When B2 KCl (Pm-3m) is calculated with DFT-LDA, the cell volume (Z = 1) is 47.94 Å³ and the volume per atom is 23.97 Å³. When Co2Cu5 (C2/m) is calculated with EAM (force field), the cell volume is 162.9 Å³ and the number of atoms in the cell is 14. We ran HSE on BaAu2 (P6/mmm) and found that its cell volume (3 atoms) is 86.40 Å³. We ran GGA-PBE on ScTaO4 (scandium tantalate) (P-4m2) and found that its cell volume (Z = 1) is 64.93 Å³. When Sc3InO (Pm-3m) is calculated with MACE-MPA-0 (machine-learned potential), the cell volume is 89.78 Å³ and the number of atoms in the cell is 5. When Ir2InSi2 (I4/mmm) is calculated with r²SCAN, the cell volume is 163.6 Å³ and the number of formula units Z is 2. We ran GGA-PBEsol on CoCu2Al2 (I4mm) and found that its cell volume is 120.8 Å³ and its number of atoms in the cell is 10. We ran rev-vdW-DF2 on (CF4)(ClF3) (Cm) and found that its cell volume is 275.6 Å³ and its number of formula units Z is 2. When Nb7IrGa24 (P4/mmm) is calculated with r²SCAN, the cell volume (Z = 1) is 499.8 Å³. When In2Ga3N5 (R3m) is calculated with GFN1-xTB (tight binding), the cell volume (hexagonal axes) is 433.9 Å³, the number of formula units Z is 3 and the volume per atom is 14.46 Å³. We ran r²SCAN on Hg4SnSe3Te2 (R3m) and found that its cell volume (hexagonal axes, 30 atoms) is 781.5 Å³. When NiCuAl2 (P4/mmm) is calculated with GGA-PBEsol, the cell volume (4 atoms) is 48.95 Å³ and the volume per atom is 12.24 Å³. When Ga2PAs (Cm) is calculated with GFN1-xTB (tight binding), the cell volume is 556.6 Å³, the number of formula units Z is 6 and the volume per atom is 23.19 Å³. We ran r2SCAN+U on hexagonal perovskite rubidium nickel chloride and found that its cell volume (Z = 2) is 251.3 Å³. We ran PET-OMat-S (machine-learned potential) on Ce2MnIr2 (C2/m) and found that its cell volume (Z = 2) is 206.2 Å³ and its volume per atom is 20.62 Å³. We ran PET-OMat-S (machine-learned potential) on HfTaSi (Ima2) and found that its cell volume is 207.6 Å³ and its number of formula units Z is 4. We ran HSE on Ga4AlP4As (I-4m2) and found that its cell volume is 418.2 Å³ and its number of formula units Z is 2. We ran r²SCAN on FeCoGa (P-3m1) and found that its cell volume is 71.76 Å³ and its number of atoms in the cell is 6. When PtCu3Au (C2/c) is calculated with r²SCAN, the cell volume (20 atoms) is 270.4 Å³. When Ni5V2Ge5 (Cmcm) is calculated with GGA-PBE, the cell volume (Z = 4) is 647.5 Å³ and the volume per atom is 13.49 Å³. We ran GGA-PBEsol on ScIn3N4 (P-43m) and found that its cell volume is 121.4 Å³ and its number of atoms in the cell is 8. We ran r²SCAN on YAuSb (P6_3/mmc) and found that its cell volume (12 atoms) is 295.2 Å³. We ran r²SCAN on YSc3Cu4Si4 (C2/m) and found that its cell volume is 397.6 Å³ and its number of formula units Z is 2. We ran r²SCAN on Ba2AsTaO6 (Fm-3m) and found that its cell volume is 570.5 Å³, its number of atoms in the cell is 40 and its volume per atom is 14.26 Å³. When AgCuTa2O6 (R32) is calculated with MACE-MPA-0 (machine-learned potential), the cell volume (hexagonal axes, Z = 3) is 357.4 Å³ and the volume per atom is 11.91 Å³. We ran r²SCAN on Al2SSe2 (C2/m) and found that its cell volume (20 atoms) is 408.0 Å³ and its volume per atom is 20.40 Å³. We ran GGA-PBEsol on rock-salt SrSe (Fm-3m) and found that its cell volume (8 atoms) is 237.8 Å³ and its volume per atom is 29.72 Å³. When beta-Mg3As2 (P-3m1) is calculated with GGA-PBE, the cell volume is 108.1 Å³ and the number of atoms in the cell is 5. When CdZnSeTe (Cc) is calculated with PET-OMAD-S (machine-learned potential), the cell volume is 445.9 Å³, the number of formula units Z is 4 and the volume per atom is 27.87 Å³. When TiCoCu2 (P4/mmm) is calculated with HSE, the cell volume is 48.71 Å³ and the number of formula units Z is 1. When Sc3InN4 (C2/m) is calculated with DFT-LDA, the cell volume is 180.1 Å³ and the number of atoms in the cell is 16. When CeMo2O8 (cerium(IV) molybdate) (P-3m1) is calculated with r2SCAN+D4, the cell volume (11 atoms) is 170.5 Å³.